Calculated properties

| formula | space group | system | functional | remark | result |
|---|---|---|---|---|---|
| MgZn$_{2}$Se$_{3}$ | Cc | positive charge carriers (holes) | HSE06+SOC | - | highest power factor over relaxation time (300 K) 7.6 ×10¹⁰ W/(m K² s); highest power factor over relaxation time (600 K) 26 ×10¹⁰ W/(m K² s); highest power factor over relaxation time (900 K) 47 ×10¹⁰ W/(m K² s) |
| BiS$_{2}$ | C2/m | electron carriers | r2SCAN+SOC | The undoped crystal's own electrons and holes change the coefficient by 10 μV/K or more up to 10¹⁸ per cm³ at 900 K, and the second set's often at heavier doping and lower temperature too. Those values hang on the gap, and on giving electrons and holes the same relaxation time. r2SCAN usually makes a gap too narrow. HSE06 gives these bands a gap of 1.47 eV | highest power factor over relaxation time (300 K) 11 ×10¹⁰ W/(m K² s); highest power factor over relaxation time (600 K) 24 ×10¹⁰ W/(m K² s); highest power factor over relaxation time (900 K) 34 ×10¹⁰ W/(m K² s) |
| RbInTe$_{2}$ | I4/mcm | electron carriers | r2SCAN+SOC | - | highest power factor over relaxation time (with a coefficient of at least 100 microvolt per K, 300 K) 2.6 ×10¹⁰ W/(m K² s); highest power factor over relaxation time (with a coefficient of at least 100 microvolt per K, 600 K) 23 ×10¹⁰ W/(m K² s) |
| BaSrInNbO$_{6}$ | F$\bar{4}$3m | electron carriers | HSE06+SOC | - | highest power factor over relaxation time (300 K) 31 ×10¹⁰ W/(m K² s); highest power factor over relaxation time (600 K) 44 ×10¹⁰ W/(m K² s); highest power factor over relaxation time (900 K) 48 ×10¹⁰ W/(m K² s) |
| AgGaSnTe$_{4}$ | I$\bar{4}$ | electron carriers | HSE06+SOC | - | highest power factor over relaxation time (with a coefficient of at least 100 microvolt per K, 300 K) 2.5 ×10¹⁰ W/(m K² s); highest power factor over relaxation time (with a coefficient of at least 100 microvolt per K, 600 K) 17 ×10¹⁰ W/(m K² s) |
| rock-salt SrTe | Fm-3m | electrons | r2SCAN+SOC | - | highest power factor over relaxation time (300 K) 10 ×10¹⁰ W/(m K² s); highest power factor over relaxation time (600 K) 28 ×10¹⁰ W/(m K² s); highest power factor over relaxation time (900 K) 50 ×10¹⁰ W/(m K² s) |
| claudetite I (As$_{2}$O$_{3}$) | - | positive charge carriers (holes) | r2SCAN+SOC | - | highest power factor over relaxation time (300 K) 9.9 ×10¹⁰ W/(m K² s); highest power factor over relaxation time (600 K) 17 ×10¹⁰ W/(m K² s); highest power factor over relaxation time (900 K) 21 ×10¹⁰ W/(m K² s) |
| CdIn$_{2}$S$_{4}$ | Fd$\bar{3}$m | electron carriers | r2SCAN+SOC | - | highest power factor over relaxation time (300 K) 1.5 ×10¹⁰ W/(m K² s); highest power factor over relaxation time (600 K) 4.7 ×10¹⁰ W/(m K² s); highest power factor over relaxation time (900 K) 14 ×10¹⁰ W/(m K² s) |
| TeSe2 | R-3m | holes | r2SCAN+SOC | The undoped crystal's own electrons and holes change the coefficient by 10 μV/K or more up to 10¹⁹ per cm³ at 300 K, up to 10²⁰ at 600 K and up to 10²⁰ at 900 K, and the second set's often at heavier doping and lower temperature too. Those values, of which some even have their sign reversed, hang on the gap, and on giving electrons and holes the same relaxation time. r2SCAN usually makes a gap too narrow. HSE06 gives these bands a gap of 0.25 eV | highest power factor over relaxation time (300 K) 63 ×10¹⁰ W/(m K² s); highest power factor over relaxation time (600 K) 130 ×10¹⁰ W/(m K² s); highest power factor over relaxation time (900 K) 170 ×10¹⁰ W/(m K² s) |
| Ca2ZnO3 | Immm | holes | r2SCAN+SOC | - | highest power factor over relaxation time (300 K) 58 ×10¹⁰ W/(m K² s); highest power factor over relaxation time (600 K) 80 ×10¹⁰ W/(m K² s); highest power factor over relaxation time (900 K) 83 ×10¹⁰ W/(m K² s) |
| NaOH·H2O | Pbca | holes | r2SCAN+SOC | The holes are so heavy that they may hop rather than move in bands, which the calculation assumes | highest power factor over relaxation time (300 K) 11 ×10¹⁰ W/(m K² s); highest power factor over relaxation time (600 K) 15 ×10¹⁰ W/(m K² s); highest power factor over relaxation time (900 K) 14 ×10¹⁰ W/(m K² s) |
| chalcopyrite GaSb$_{0.5}$As$_{0.5}$ | - | electron carriers | HSE06+SOC | - | highest power factor over relaxation time (300 K) 12 ×10¹⁰ W/(m K² s); highest power factor over relaxation time (600 K) 41 ×10¹⁰ W/(m K² s); highest power factor over relaxation time (900 K) 88 ×10¹⁰ W/(m K² s) |
| Sr2SiS4 | P21/m | electrons | HSE06+SOC | - | highest power factor over relaxation time (300 K) 4.4 ×10¹⁰ W/(m K² s); highest power factor over relaxation time (600 K) 13 ×10¹⁰ W/(m K² s); highest power factor over relaxation time (900 K) 27 ×10¹⁰ W/(m K² s) |
| ZnSnAs$_{2}$ | R3m | electron carriers | HSE06+SOC | - | highest power factor over relaxation time (with a coefficient of at least 100 microvolt per K, 300 K) 1.4 ×10¹⁰ W/(m K² s); highest power factor over relaxation time (with a coefficient of at least 100 microvolt per K, 600 K) 26 ×10¹⁰ W/(m K² s) |
| Ba2TeO5 | C2/c | holes | HSE06+SOC | The holes are so heavy that they may hop rather than move in bands, which the calculation assumes | highest power factor over relaxation time (300 K) 14 ×10¹⁰ W/(m K² s); highest power factor over relaxation time (600 K) 19 ×10¹⁰ W/(m K² s); highest power factor over relaxation time (900 K) 19 ×10¹⁰ W/(m K² s) |
| SnSiP$_{3}$ | Pnma | electron carriers | r2SCAN+SOC | The undoped crystal's own electrons and holes change the coefficient by 10 μV/K or more up to 10²¹ per cm³ at 300 K, up to 10²¹ at 600 K and up to 10²¹ at 900 K, and the second set's often at heavier doping and lower temperature too. Those values hang on the overlap, and on giving electrons and holes the same relaxation time. r2SCAN can close a real gap. HSE06 gives these bands no gap | highest power factor over relaxation time (300 K) 0.033 ×10¹⁰ W/(m K² s); highest power factor over relaxation time (600 K) 0.10 ×10¹⁰ W/(m K² s); highest power factor over relaxation time (900 K) 0.24 ×10¹⁰ W/(m K² s) |
| AgAlTeS | I212121 | holes | r2SCAN+SOC | - | highest power factor over relaxation time (300 K) 17 ×10¹⁰ W/(m K² s); highest power factor over relaxation time (600 K) 34 ×10¹⁰ W/(m K² s); highest power factor over relaxation time (900 K) 43 ×10¹⁰ W/(m K² s) |
| sulvanite-type Cu$_{3}$VTe$_{4}$ | - | positive charge carriers (holes) | r2SCAN+SOC | The undoped crystal's own electrons and holes change the coefficient by 10 μV/K or more up to 10¹⁸ per cm³ at 600 K and up to 10¹⁹ at 900 K, and the second set's often at heavier doping and lower temperature too. Those values hang on the gap, and on giving electrons and holes the same relaxation time. r2SCAN usually makes a gap too narrow. HSE06 gives these bands a gap of 1.00 eV | highest power factor over relaxation time (300 K) 7.3 ×10¹⁰ W/(m K² s); highest power factor over relaxation time (600 K) 22 ×10¹⁰ W/(m K² s); highest power factor over relaxation time (900 K) 37 ×10¹⁰ W/(m K² s) |
| orthorhombic antiperovskite Ca$_{3}$SiO | Pnma | electron carriers | HSE06+SOC | - | highest power factor over relaxation time (600 K) 13 ×10¹⁰ W/(m K² s); highest power factor over relaxation time (900 K) 22 ×10¹⁰ W/(m K² s) |
| TeOF$_{2}$ | P2$_{1}$ | electron carriers | r2SCAN+SOC | - | highest power factor over relaxation time (300 K) 5.8 ×10¹⁰ W/(m K² s); highest power factor over relaxation time (600 K) 12 ×10¹⁰ W/(m K² s); highest power factor over relaxation time (900 K) 16 ×10¹⁰ W/(m K² s) |
| Sr$_{3}$Sc$_{2}$TeO$_{9}$ | P$\bar{3}$m1 | electron carriers | HSE06+SOC | - | highest power factor over relaxation time (300 K) 12 ×10¹⁰ W/(m K² s); highest power factor over relaxation time (600 K) 17 ×10¹⁰ W/(m K² s); highest power factor over relaxation time (900 K) 18 ×10¹⁰ W/(m K² s) |
| Sr$_{2}$Ca$_{2}$P$_{2}$O | I4/mmm | positive charge carriers (holes) | r2SCAN+SOC | - | highest power factor over relaxation time (300 K) 15 ×10¹⁰ W/(m K² s); highest power factor over relaxation time (600 K) 32 ×10¹⁰ W/(m K² s); highest power factor over relaxation time (900 K) 45 ×10¹⁰ W/(m K² s) |
| AlV$_{3}$O$_{9}$ | C2/c | electron carriers | r2SCAN+SOC | The electrons are so heavy that they may hop rather than move in bands, which the calculation assumes | highest power factor over relaxation time (300 K) 5.8 ×10¹⁰ W/(m K² s); highest power factor over relaxation time (600 K) 7.4 ×10¹⁰ W/(m K² s); highest power factor over relaxation time (900 K) 7.6 ×10¹⁰ W/(m K² s) |
| LiBeAs | P4/nmm | holes | r2SCAN+SOC | - | highest power factor over relaxation time (300 K) 18 ×10¹⁰ W/(m K² s); highest power factor over relaxation time (600 K) 44 ×10¹⁰ W/(m K² s); highest power factor over relaxation time (900 K) 74 ×10¹⁰ W/(m K² s) |